| Formula | Symmetry | System | Functional | Hole mobility along the highest-mobility axis (full matrix elements) [cm² V⁻¹ s⁻¹] | in-plane hole mobility (basal plane) [cm² V⁻¹ s⁻¹] | Mobility of holes in the c direction for tetragonal, trigonal or hexagonal symmetry [cm² V⁻¹ s⁻¹] | Hole mobility weighted by the density-of-states effective mass to the power 3/2 [cm² V⁻¹ s⁻¹] | Momentum scattering time of holes [fs] | p-type Seebeck coefficient magnitude predicted by that model for 10¹⁸ carriers/cm³ [μV K⁻¹] |
|---|---|---|---|---|---|---|---|---|---|
| molybdenum disulfide | #194 | carriers: holes | PBEsol, with HSE06's band energies | 830 | 830 | 350 | 330 | 240 | 380 |